Compound  Space group  Method  Remark  Result
TaWNb2S8  P3m1  rVV10  -  unit-cell volume (12 atoms) 236.8 Å³
Sc3CoPt2  P4/mmm, no. 123  HSE06  doubtful  cell volume 103.8 Å³; number of formula units Z 1; volume per atom 17.30 Å³
MgCd2HgTe4  P-42m  r2SCAN  -  cell volume 279.5 Å³; number of formula units Z 1; volume per atom 34.93 Å³
La2AgAu  R-3m, no. 166  HSE06  -  volume of the conventional unit cell (hexagonal axes) 374.1 Å³; number of atoms in the cell 12
Bi2Sb2SeTe5  Cm  PBE+D3(BJ)  -  volume of the conventional unit cell 633.3 Å³; number of atoms in the cell 20; volume per atom 31.66 Å³
ordered Hf0.5Zr0.25Ti0.25N  I4/mmm, no. 139  PBEsol  -  cell volume V 176.8 Å³; number of atoms in the cell 16; volume per atom 11.05 Å³
Cd2Ge2As3N  C2, no. 5  r2SCAN+rVV10  -  cell volume 341.3 Å³; number of formula units Z 2; volume per atom 21.33 Å³
MgSnO3  P4/mbm  PBEsol  -  volume of the conventional unit cell (10 atoms) 118.5 Å³
Sr2BN2F  Pnma  r2SCAN  -  unit cell volume 393.1 Å³; number of atoms in the cell 24; volume per atom 16.38 Å³
TaNb4N5  C2/m  MACE-MPA-0 (machine-learned potential)  -  conventional cell volume 222.9 Å³; number of atoms in the cell 20
InAl3N4  Pm, no. 6  PBEsol  -  conventional cell volume 92.89 Å³; number of formula units Z 1; volume per atom 11.61 Å³
Pd2PbBi2  I4/mmm, no. 139  r2SCAN  -  volume of the unit cell 234.7 Å³; number of atoms in the cell 10
CuSbTe2  R3m, no. 160  PBEsol  -  cell volume V (hexagonal axes) 364.9 Å³; number of formula units Z 3
ordered Mg0.5Zn0.5  P63/mmc, no. 194  PBEsol  -  volume of the conventional unit cell 209.5 Å³; number of atoms in the cell 12; volume per atom 17.46 Å³
ordered In0.6Al0.4P0.4Sb0.6  R3m, no. 160  HSE06  -  volume of the unit cell (hexagonal axes) 865.2 Å³; number of atoms in the cell 30; volume per atom 28.84 Å³
HgMg2Te3  P3m1, no. 156  PET-OMat-S (machine-learned potential)  -  conventional cell volume 211.8 Å³; number of formula units Z 1; volume per atom 35.31 Å³
CaYAgTeSe2  Cmcm, no. 63  r2SCAN+rVV10  -  cell volume 633.8 Å³; number of formula units Z 4
monazite-type LaVO4  -  r2SCAN+D3  -  conventional cell volume 330.5 Å³; number of atoms in the cell 24; volume per atom 13.77 Å³
Ba2FeNbO6  Fm-3m, no. 225  r2SCAN+U  -  volume of the unit cell 535.2 Å³; number of atoms in the cell 40
Au2MgInSn  P-6m2, no. 187  PBE  -  cell volume (10 atoms) 234.4 Å³
TiPdHg2  P4/mmm  PBEsol  not the ground state  unit cell volume (Z = 1) 71.69 Å³; volume per atom 17.92 Å³
Ba14Ag13ZnSiSb13  P-6, no. 174  HSEsol  -  volume of the unit cell (Z = 1) 1276 Å³
L12 Mg3In  Pm-3m  SG4  -  cell volume (4 atoms) 88.29 Å³
AgCuAl4  P4/mmm  SevenNet-l3i5 (machine-learned potential)  -  cell volume 107.4 Å³; number of atoms in the cell 6